Compound; Symmetry; Functional; Result
rhombohedral KRhF6; No. 148; r2SCAN+D3(BJ)-ATM; unit cell volume (hexagonal axes, 24 atoms) 377.7 Å³
hexagonal Mg5Ag3Sb; No. 193; r2SCAN meta-GGA; "unit cell volume 365.9 Å³; number of atoms in the cell 18; volume per atom 20.33 Å³"
tetragonal In5Bi3; No. 140; r2SCAN meta-GGA; unit cell volume (32 atoms) 924.5 Å³
tetragonal scandium orthotantalate (ScTaO4); No. 115; GGA-PBEsol; "unit cell volume (6 atoms) 62.36 Å³; volume per atom 10.39 Å³"
trigonal ScBN2; No. 164; DFT-LDA; "unit cell volume 75.28 Å³; number of formula units Z 2"
monoclinic HgGePAs; No. 9; GGA-PBEsol; "unit cell volume (16 atoms) 379.6 Å³; volume per atom 23.72 Å³"
RhCo2Pt2Al5; P4/mmm; optB88-vdW; "unit cell volume (10 atoms) 132.5 Å³; volume per atom 13.25 Å³"
tetragonal RbZnScN2; No. 115; MACE-MPA-0 (machine-learned potential); "unit cell volume 97.64 Å³; number of atoms in the cell 5"
cubic TaPtAl; No. 216; GGA-PBEsol; unit cell volume (12 atoms) 217.1 Å³
hexagonal Ti2Se; No. 194; LAK; "unit cell volume 109.2 Å³; number of formula units Z 2"
orthorhombic calcium metaborate (CaB2O4); No. 66; HSE06 hybrid DFT; "unit cell volume 270.6 Å³; number of atoms in the cell 28"
trigonal Ba2PbS3; No. 164; SevenNet-0 (machine-learned potential); "unit cell volume 188.0 Å³; number of atoms in the cell 6"
orthorhombic ordered Ta2.5Nb1.5Au; No. 38; BEEF-vdW; "unit cell volume 364.4 Å³; number of atoms in the cell 20"
Ga2AlBSb4; P3m1; GGA-PBEsol; "unit cell volume 207.1 Å³; number of formula units Z 1"
monoclinic Po3TeSe8; No. 10; r2SCAN+D3(BJ); unit cell volume (12 atoms) 348.2 Å³
monoclinic TbTmO2(OH)2; No. 6; r2SCAN meta-GGA; "unit cell volume (8 atoms) 86.32 Å³; volume per atom 10.79 Å³"
cubic Ca3GeO5; No. 215; AM05; unit cell volume (Z = 1) 129.3 Å³
monoclinic In7SnBi5; No. 8; r2SCAN+rVV10; "unit cell volume 770.1 Å³; number of formula units Z 2; volume per atom 29.62 Å³"
NbPtTe4; P2/m; r2SCAN+rVV10; "unit cell volume 164.5 Å³; number of formula units Z 1; volume per atom 27.42 Å³"
rhombohedral NaTcO2; No. 166; r2SCAN meta-GGA; unit cell volume (hexagonal axes, 12 atoms) 131.2 Å³
tetragonal NbFe2Rh3; No. 123; r2SCAN meta-GGA; unit cell volume (Z = 4) 330.5 Å³
Rb2NaLiZn2O4; Cm; r2SCAN meta-GGA; unit cell volume (20 atoms) 301.8 Å³
rhombohedral ordered Sn0.1Si0.9; No. 160; GGA-PBEsol; "unit cell volume (hexagonal axes, 30 atoms) 638.6 Å³; volume per atom 21.29 Å³"
monoclinic In3GaTeSe3; No. 6; rev-vdW-DF2; "unit cell volume 484.6 Å³; number of formula units Z 2; volume per atom 30.29 Å³"